Computed values

At the r²SCAN+rVV10 level, Zn(0001) on CaF2(110) (fluorite structure) (remark: this method failed a lab check: a work of adhesion's change between two substrates) shows an interface separation energy of 0.46 J/m², a min(W_sep, 2γ_metal) of 0.46 J/m² and an equilibrium wetting angle θ_eq of 101 deg.
At the r²SCAN+rVV10 level, Pm-3m LaSn3(110) on a F-43m AlAs(110) substrate (remark: this method failed a lab check: work of separation) shows a work of separation per unit area of 0.99 J/m².
At the r²SCAN+rVV10 level, Pnma NiSi(011) on a Cmcm Pd3Te2(110) substrate shows a work of separation per unit area of 2.33 J/m², a closest atomic contact across the interface of 2.31 Å and a contact potential difference Φ(NiSi) − Φ(Pd3Te2) of -0.118 eV.
According to r²SCAN+rVV10, Fm-3m TiN(100) on a Pmn21 Cu2ZnSiS4(010) substrate (remark: this method failed a lab check: work of separation) has a work of separation per unit area of 0.656 J/m².
According to r²SCAN+rVV10, Immm Li2PdO2(001) on Pnma InSbS3(001) has a work of separation per unit area of 0.43 J/m², a closest atomic contact across the interface of 2.44 Å and an interface dipole (ID) of -1.07 eV.
According to r²SCAN+rVV10, P63/mmc Mg(0001) on a P63/mmc Ti(0001) substrate, fit 4 has a work of separation per unit area of 2.53 J/m², a closest atomic contact across the interface of 2.79 Å and a contact potential difference Φ(Mg) − Φ(Ti) of -0.862 eV.
According to r²SCAN+rVV10, R-3c LaCuO3(01-12) on P63/mmc Hf3Al3C5(0001) has a work of separation per unit area of 6.03 J/m², a closest atomic contact across the interface of 1.75 Å and a contact potential difference Φ(LaCuO3) − Φ(Hf3Al3C5) of 3.25 eV.
According to r²SCAN+rVV10, W(110) on B-ended Mo2B(001) (CuAl2 structure) has an interface separation energy of 5.64 J/m², a min(W_sep, 2γ_metal) of 5.64 J/m², an equilibrium wetting angle θ_eq of 64 deg and an equilibrium interfacial distance d_0 of 1.50 Å.
According to r²SCAN+rVV10, P63/mmc Cr2AlC(0001) on a Pm-3m BaMoO3(111) substrate has a work of separation per unit area of 3.37 J/m², a closest atomic contact across the interface of 2.48 Å and a contact potential difference Φ(Cr2AlC) − Φ(BaMoO3) of 0.70 eV.
At the r²SCAN+rVV10 level, the Pd(001)–KCl(110) (rock salt type) interface (remark: this method failed a lab check: a work of adhesion's change between two substrates) shows an interface separation energy of 0.640 J/m², a min(W_sep, 2γ_metal) of 0.640 J/m² and an equilibrium wetting angle θ_eq of 134 deg.
According to r²SCAN+rVV10, P42/mnm MoO2(101) on a R-3m GeSb2Te4(0001) substrate (remark: this method failed a lab check: work of separation) has a work of separation per unit area of 0.680 J/m².
At the r²SCAN+rVV10 level, I-42d CuAlS2(101) on a Pm-3m Ca3PN(110) substrate shows a work of separation per unit area of 1.24 J/m², a closest atomic contact across the interface of 1.85 Å and an interface dipole (ID) of 1.72 eV.
At the r²SCAN+rVV10 level, Pm-3m TaIr3(111) on a P63/mmc Sc2O2S(0001) substrate (remark: this method failed a lab check: work of separation) shows a work of separation per unit area of 1.40 J/m².
According to r²SCAN+rVV10, Cr(110) on NiSi(111) (MnP structure) (remark: this method failed its lab check) has an interface separation energy of 3.94 J/m², a min(W_sep, 2γ_metal) of 3.94 J/m² and an equilibrium wetting angle θ_eq of 75 deg.
According to r²SCAN+rVV10, P-6m2 MoP(10-10) on a Pmc21 ScAlN2(010) [wurtzite (10-10)] substrate, fit 2 (remark: this method failed a lab check: work of separation) has a work of separation per unit area of 1.84 J/m².
At the r²SCAN+rVV10 level, R-3c Ti2O3(0001) on Fm-3m PbS(111) (remark: this method failed a lab check: work of separation) shows a work of separation per unit area of 1.53 J/m².